Nb15Rh in No. 221; r2SCAN; states at the Fermi level per eV per atom of its element (Nb 4d) 0.92; states at the Fermi level per eV per atom of its element (Rh 4d) 0.37
Sr2Ir4Ge3Sb in No. 115; r2SCAN; states at the Fermi level per eV per atom of its element (Sr 4d) 0.40; states at the Fermi level per eV per atom of its element (Ir 5d) 0.45; states at the Fermi level per eV per atom of its element (Ge 4s) 0.044; states at the Fermi level per eV per atom of its element (Ge 4p) 0.30; states at the Fermi level per eV per atom of its element (Sb 5s) 0.027; states at the Fermi level per eV per atom of its element (Sb 5p) 0.47